Simulation summary

With r2SCAN, we obtain for GaMg3Pt12 (space group P4/mmm) a reflectivity for light of wavelength 450 nm of 65 %, a reflectivity for light of wavelength 550 nm of 67 %, a reflectivity for light of wavelength 633 nm of 59 % and a reflectivity for light of wavelength 650 nm of 59 %.

With PBEsol, we obtain for BaMgS2 (space group Pnma) a S-wave velocity of the polycrystalline material of 2.297 km s⁻¹ and a Debye temperature (elastic) of 258.4 K.

Calculations on ordered Hf0.75Zr0.25Pt (space group Pm) with r2SCAN yield a shear modulus of 56.7 GPa, an elastic modulus (E) of 155 GPa, a Poisson's ratio σ of 0.36, a mass density of 15.6 g cm⁻³, a K of 184 GPa and a universal anisotropy index A^U of 0.70.

With r2SCAN+rVV10, we obtain for NiSe6V2 (space group C2/m) a magnetic moment of 0.0 μ_B/atom.

With HSE06+SOC, we obtain for ZnTe (space group P6422) a Seebeck coefficient at zero doping and 900 K with 1/τ(E) ∝ DOS(E) of -505 μV/K.

With r2SCAN+rVV10, we obtain for HoPaS4 (space group P2/m) an electron effective mass m* of 4.70 m₀.

With HSE06, we obtain for a neutral missing Mn atom (VMn) in a sheet of CrMnSe4 (36-atom host supercell) (remark: doubtful: this k-mesh is coarse for a metal) a WF of 6.0 eV.

Calculations on a S self-interstitial (S_i) in scandium(III) sulfide (Sc2S3) (space group C2/m) with r2SCAN with HSE06 band edges yield a (+2/+1) double donor level above the valence band of 0.17 eV, a (+2/+1) double donor level below the conduction band of 1.75 eV, a (+1/0) donor level above the valence band of 0.28 eV and a (+1/0) donor level below the conduction band of 1.63 eV.

With r2SCAN+rVV10, we obtain for AsCd4ITe2 (space group I-42m) a Cd 4d electron count per atom (filled states) of 10, a VBM-referenced center of mass of the occupied Cd 4d partial DOS of -8.22 eV, an As 4s electron count per atom (filled states) of 1.8, a VBM-referenced center of mass of the occupied As 4s partial DOS of -9.94 eV, an As 4p electron count per atom (filled states) of 4.6 and a VBM-referenced center of mass of the occupied As 4p partial DOS of -1.40 eV.

Calculations on BaS3Sc2 (space group P-3m1) with MS-PBEl yield an electronic density of states near the Fermi level (within about 0.4 eV) of 0.453 states/eV per atom.

Calculations on the Zr5Si3–InGaP2 (001) interface with r2SCAN with HSE06 band edges (remark: this method failed a lab check: a barrier's change between two contacts on one III–V crystal; this method failed a lab check: a barrier's change between two nitrides or other such compounds on Si or Ge) yield an Ec − EF at the interface of 0.791 eV and an EF − Ev at the interface of 0.942 eV.

Calculations on CsHgF4 (space group C2/c) with r2SCAN shifted to the HSE06 gap yield an index of refraction at 589 nm almost perpendicular to the ab-plane of 1.51, a n (λ = 589 nm, E at 4° to a) of 2.02 and a real part of the refractive index for E ∥ b at 589 nm of 2.10.

With r2SCAN+rVV10 with HSE06 band edges, we obtain for F on the S site (FS) in bismuthinite (bismuth sulfide) (space group Pnma) (4c site (0.21, 0.25, 0.31)) (remark: further charges may be stable) a (+1/-1) transition level above the valence band of 1.90 eV and a (+1/-1) transition level below the conduction band of 0.08 eV.

Calculations on LuCuCo2O4 (space group P-3m1) with r2SCAN+U yield a theoretical smallest direct band-gap energy Eg,dir of 2.01 eV.

Calculations on Ir2CuSi (space group Fm-3m) with r2SCAN yield a density of electronic states at εF of 0.28 per eV per atom.

Calculations on BNiRu2Zr (space group P4/mmm) with r2SCAN+SOC yield a m_orb(Zr) for M ∥ a of -0.002 Bohr magnetons.

Calculations on TiSi2 (010) (Cmcm)/B1 LiF (100) with r2SCAN+rVV10 (remark: this method failed a lab check: work of separation) yield a work of separation W_sep of 0.449 J m-2.

With r2SCAN with HSE06 band edges, we obtain for F on O's site in Bi2O2(SeO4) (space group Ccce) (site 8h at 0.25 0 0.01) a (+1/-1) transition level above the valence band of 2.42 eV and a (+1/-1) transition level below the conduction band of 1.11 eV.

Calculations on AlNbTi2 (space group Cmcm) with r2SCAN yield a shear modulus of 62 GPa and an elastic modulus (E) of 162 GPa.

With PET-OMat-S+D3(BJ) (machine-learned potential), we obtain for Pb substituting for Al (site 2 of 2) in SrAl2Te4 (space group P4/nbm) (1 in 8) a substitutional energy of 1.3 eV.

Calculations on CoNi2O24P6Ti3 (space group P1) with r2SCAN+U yield an EFG Vzz (Co) of 10.1 ×10²¹ V/m², an EFG asymmetry parameter η at the Co site of 0.24, a Co quadrupolar coupling constant CQ (absolute value) of 102 MHz and a highest Co NQR frequency of 21.8 MHz.

Calculations on As2In2Sr (space group P63/mmc) with HSE06 yield a theoretical smallest direct band-gap energy Eg,dir of 0.19 eV and a theoretical band gap in the presence of spin-orbit coupling of 0.16 eV.

Calculations on a Co3Ga16Y4(001) slab (space group P4/mmm) (non-spin-polarized) with r2SCAN yield a surface energy γ of 1.1 J m-2.

With r2SCAN, we obtain for ordered BaGe0.5Si0.5 (space group Amm2) a CIELAB lightness L* of 69, a CIE 1976 a* coordinate of 1, a colour coordinate b* of -4 and a C*ab of 4.

With r2SCAN, we obtain for Mg5Sn6Y (space group C2/m) a mean Bader basin volume V_Bader of Y of 18.1 Å^3, a mean Bader basin volume V_Bader of Mg of 8.0 Å^3 and a mean Bader basin volume V_Bader of Sn of 39.8 Å^3.

With PBEsol, we obtain for As2CaO6 (space group C2/m) (remark: doubtful) a lowest q = 0 optical phonon frequency ν_opt (minus sign if imaginary) of -134.3 1/cm.

Calculations on Cl3Li7O2 (space group I4/mmm) (at 6 GPa) with PBEsol yield a lowest q = 0 optical phonon frequency ν_opt (minus sign if imaginary) of 112.6 1/cm, a mean clamped-ion dielectric constant of 3.265, a static refractive index n(0) averaged over directions of 1.807 and a linear birefringence (e-ray index minus o-ray index) of -0.004.

With r2SCAN+rVV10, we obtain for C20H20N4O18Tb2 (space group P-1) a C 2p electron count per atom (filled states) of 2.4, a VBM-referenced center of mass of the occupied C 2p partial DOS of -5.36 eV, an O 2p electron count per atom (filled states) of 4.8 and a VBM-referenced center of mass of the occupied O 2p partial DOS of -3.90 eV.

With r2SCAN, we obtain for HfNiCuIn (space group F-43m) a ΔEf of -0.3 eV atom⁻¹.

Calculations on BiSe7Sn4 (space group Cm) with r2SCAN+rVV10 yield a density of electronic states at εF of 0.38 per eV per atom.

With r2SCAN, we obtain for CuHf4Pt (space group Cmmm) a density of states at the Fermi energy including spin-orbit interaction of 0.60 per eV per atom and a cohesive energy with SOC of 6.00 eV atom⁻¹.

With r2SCAN+rVV10, we obtain for Br4KSb (space group C2/c) a mean net atomic charge of K from Bader analysis of 0.85 e, a mean net atomic charge of Sb from Bader analysis of 1.43 e and a mean net atomic charge of Br from Bader analysis of -0.57 e.